monoclinic MgAm₂B₂O₆ (space group C2/m, #12) | DFT (r2SCAN) | E_hull: 31 meV per atom | cohesion energy: 6.11 eV/atom | ρ_calc: 8.28 g/cc | formation enthalpy with spin-orbit coupling: -2.825 eV/atom
monoclinic HgGe₄Br₈ (space group C2/m, #12) | r2SCAN+rVV10 | E_hull: 58 meV per atom | cohesion energy: 2.69 eV/atom | ρ_calc: 4.64 g/cc | formation enthalpy with spin-orbit coupling: -0.462 eV/atom